* NiAs-type CrSe: LAK (remark: not the ground state) magnetic moment per formula unit 4.00 μB
* K3RuO5 (space group #186): r2SCAN meta-GGA total spin moment 0.00 μB/formula unit
* MnCo5Ga6 (space group #65): optPBE-vdW (remark: another spin order may be lower) total spin moment 0.65 μB/formula unit
* Sc2MnS4Cl2 (space group #139): DFT-LDA (remark: another spin order may be lower) magnetic moment 3.01 μB per formula unit
* Li2MgMnF7 (space group #46): r2SCAN meta-GGA (remark: another spin order may be lower) magnetic moment 4.00 μB/formula unit
* Li15CuNi4(PO4)8 (space group #1): r²SCAN+U (remark: the magnetic order is undecided) total spin moment 0.00 μB/formula unit
* α-LiBi: r²SCAN+D4 total spin moment 0.00 μB per formula unit
* MoCr2Sn6 (space group #21): DFT-LDA (remark: another spin order may be lower) M_tot 5.06 μB per formula unit
* CdIn2Se4 (space group #121): r²SCAN+rVV10 total magnetic moment per formula unit 0.00 μB
* CrPb2 (space group #180): r²SCAN+rVV10 (remark: not the ground state) total spin moment 4.34 μB/formula unit
* SrCu(OH)4·H2O (space group #13): r²SCAN+U magnetic moment 1.00 μB/formula unit
* ScHfRu2 (space group #225): r2SCAN meta-GGA net moment 0.00 μB/formula unit
* NaLiZnO2 (space group #12): r2SCAN meta-GGA total magnetic moment 0.00 μB per formula unit
* CdMnS2 (space group #156): DFT-LDA (remark: not the ground state) total spin moment 5.0 μB/formula unit
* WN2 (space group #181): HSE06 hybrid DFT total spin moment per formula unit 0.00 μB
* LiMgAl3TiSi2O12 (space group #4): r2SCAN meta-GGA total magnetic moment 0.00 μB/formula unit
* Bi4Te5S (space group #166): HSE06+D3 total magnetic moment 0.00 μB per formula unit
* inverse spinel CoGa2O4 (space group #74): LAK (remark: in its own antiferromagnetic order) total magnetic moment per formula unit 0.00 μB
* Sc6TiIn (space group #187): DFT (PBE) magnetic moment 1.86 μB/formula unit
* NaV2O4 (space group #15): r²SCAN+U total magnetic moment per formula unit 3.00 μB
* TaAu (space group P4/nmm): DFT (PBE) total spin moment 0.00 μB per formula unit
* Pd2InSb (space group #187): r2SCAN meta-GGA magnetic moment 0.00 μB/formula unit
* ZnGa2GeN4 (space group Pmn21): r²SCAN+rVV10 net magnetic moment 0.00 μB per formula unit
* Mg3CdPo4 (space group #215): r²SCAN+rVV10 total spin moment 0.00 μB/formula unit
* PdBrF (space group #4): r²SCAN+rVV10 total spin moment 0.00 μB/formula unit
* MnPS3 (space group #12): r²SCAN+rVV10 (remark: in its own antiferromagnetic order) total spin moment 0.00 μB per formula unit
* tetragonal FeTe (space group #129): rev-vdW-DF2 (remark: other calculations of this phase find no net moment) total spin moment per formula unit 1.96 μB
* TaVC2 (space group #25): DFT (PBE) (remark: another spin order may be lower) total magnetic moment 1.11 μB per formula unit
* Ag2CdGeTe4 (space group I-4): r²SCAN+rVV10 magnetic moment per formula unit 0.00 μB
* LiMnO2 (space group #13): r2SCAN meta-GGA total spin moment 0.00 μB per formula unit
* LiGeS2 (space group R-3m): r2SCAN meta-GGA total magnetic moment per formula unit 0.00 μB
* Li2V3SbO8 (space group R-3m): r²SCAN+U total magnetic moment per formula unit 0.00 μB